{"compound": "Hf3TiNi2", "space_group": "Fd-3m", "method": "r2SCAN meta-GGA", "bulk modulus B [GPa]": 141}
{"compound": "Ta3NbRu2", "space_group": "C2/m", "method": "MACE-MPA-0 (machine-learned potential)", "bulk modulus B [GPa]": 263}
{"compound": "Ta2AuMg", "space_group": "P4/mmm", "method": "HSEsol", "bulk modulus B [GPa]": 146}
{"compound": "BeO", "space_group": "Pa-3", "method": "r2SCAN meta-GGA", "bulk modulus B [GPa]": 202, "experimental value": "BeO (P63mc): bulk modulus = 214 GPa (room temperature or extrapolated to static limit)"}
{"compound": "TiCuGe", "space_group": "I4/mmm", "method": "r2SCAN meta-GGA", "bulk modulus B [GPa]": 146}
{"compound": "Ca2CrAsO6", "space_group": "P21/m", "method": "r2SCAN+U", "bulk modulus B [GPa]": 183}
{"compound": "TaNi9Ga2", "space_group": "P4/mmm", "method": "r2SCAN meta-GGA", "bulk modulus B [GPa]": 216}
{"compound": "La2Ir2In", "space_group": "C2/c", "method": "r2SCAN meta-GGA", "bulk modulus B [GPa]": 93}
{"compound": "Co2ZnB", "space_group": "C2/m", "method": "r2SCAN meta-GGA", "bulk modulus B [GPa]": 191}
{"compound": "RuZn8Ge7As12P4", "space_group": "P1", "method": "r2SCAN meta-GGA", "bulk modulus B [GPa]": 75}
{"compound": "Mg3Rh3Sb", "space_group": "R-3m", "method": "r2SCAN meta-GGA", "bulk modulus B [GPa]": 120}
{"compound": "CaLa4Au5", "space_group": "P4/mmm", "method": "r2SCAN meta-GGA", "bulk modulus B [GPa]": 65}
{"compound": "Li4FeP2", "space_group": "Immm", "method": "DFT (PBEsol)", "bulk modulus B [GPa]": 15}
{"compound": "TiAuGa", "space_group": "F-43m", "method": "DFT-LDA", "bulk modulus B [GPa]": 145}
{"compound": "LaY3Mg2", "space_group": "P4/mmm", "method": "r2SCAN meta-GGA", "bulk modulus B [GPa]": 37}
{"compound": "Sr2TaN3", "space_group": "C2/c", "method": "r2SCAN meta-GGA", "bulk modulus B [GPa]": 76}
{"compound": "Sn3Ge", "space_group": "P-4m2", "method": "r2SCAN meta-GGA", "bulk modulus B [GPa]": 48}
{"compound": "Nb2RuAl3", "space_group": "R-3m", "method": "PET-OMAD-S (machine-learned potential)", "bulk modulus B [GPa]": 161}
{"compound": "ZnMnSe2", "space_group": "P3m1", "method": "r2SCAN meta-GGA", "bulk modulus B [GPa]": 58, "experimental value": "Zn0.5Mn0.5Se (alloy): bulk modulus = 55 GPa (ultrasonic)"}
{"compound": "MnZrO3", "space_group": "R-3", "method": "r2SCAN+U", "bulk modulus B [GPa]": 156}
{"compound": "CaLaTe2", "space_group": "R-3m", "method": "r2SCAN+rVV10", "bulk modulus B [GPa]": 50}
{"compound": "RhInCu2", "space_group": "Pmm2", "system": "fixed RhAgCu2 cell", "method": "r2SCAN meta-GGA", "bulk modulus B [GPa]": 199}
{"compound": "Ag8InSn2", "space_group": "C2/m", "method": "r2SCAN meta-GGA", "bulk modulus B [GPa]": 84}
{"compound": "CsRb2Ag3As2", "space_group": "R-3m", "method": "PET-MAD-S 1.6 (machine-learned potential)", "bulk modulus B [GPa]": 23}